DFT results

TlZn2NpBr8 (R-3) was studied in r²SCAN+rVV10 shifted to the HSE06 gap, where its refractive index at long wavelengths equals 1.89, its electronic permittivity equals 3.56, its refractive index at 589 nm equals 1.93, its birefringence at long wavelengths equals 0.023, its birefringence at 589 nm equals 0.026 and its Abbe number equals 32. Within r²SCAN shifted to the HSE06 gap, CaGe3S4 (Cmcm) is found to have a refractive index at long wavelengths of 3.37, an electronic permittivity of 11.4, a refractive index at 589 nm of 4.18, a birefringence at long wavelengths of 0.540, a birefringence at 589 nm of 0.682 and an onset of direct absorption at 1 per μm of 1.14 eV. Rb3CaPb2Br9 (P-3m1) was studied in r²SCAN shifted to the HSE06 gap + spin-orbit coupling, where its refractive index at long wavelengths equals 1.92, its electronic permittivity equals 3.68, its refractive index at 589 nm equals 2.04, its birefringence at long wavelengths equals 0.008, its birefringence at 589 nm equals 0.005 and its onset of direct absorption at 1 per μm equals 2.68 eV. RbVF4·2H2O (C2/c) was studied in r²SCAN+U shifted to the HSE06 gap, where its refractive index at long wavelengths equals 1.46, its electronic permittivity equals 2.13, its refractive index at 589 nm equals 1.47, its birefringence at long wavelengths equals 0.040, its birefringence at 589 nm equals 0.042 and its Abbe number equals 75. Within r²SCAN shifted to the HSE06 gap, Na2TiSiS5 (Cmc2_1) is found to have a refractive index at long wavelengths of 2.36, an electronic permittivity of 5.57, a refractive index at 589 nm of 2.57, a birefringence at long wavelengths of 0.153, a birefringence at 589 nm of 0.271 and an onset of direct absorption at 1 per μm of 2.45 eV. cesium platinum iodide (Fm-3m) was studied in r²SCAN+rVV10 shifted to the HSE06 gap, where its refractive index at long wavelengths equals 2.40, its electronic permittivity equals 5.76, its refractive index at 589 nm equals 3.09, its onset of direct absorption at 1 per μm equals 1.82 eV, its theoretical onset above band gap equals 0.67 eV and its onset of direct absorption at 10 per μm equals 2.11 eV. C13H14N2O6S (P-1) was studied in r²SCAN+rVV10 shifted to the HSE06 gap, where its refractive index at long wavelengths equals 1.78, its electronic permittivity equals 3.16, its refractive index at 589 nm equals 1.82, its birefringence at long wavelengths equals 0.356, its birefringence at 589 nm equals 0.400 and its Abbe number equals 24. Within r²SCAN shifted to the HSE06 gap, Na5CuO4 (P4/nmm) is found to have a refractive index at long wavelengths of 1.87, an electronic permittivity of 3.49, a refractive index at 589 nm of 1.98, a birefringence at long wavelengths of 0.326, a birefringence at 589 nm of 0.432 and an onset of direct absorption at 1 per μm of 2.77 eV.